Simulation summary

At the rVV10 level, Sn3S2Se4 (space group P-3m1, no. 164) shows a cell volume V of 232.7 Å³, a number of formula units Z of 1 and a volume per atom of 25.85 Å³.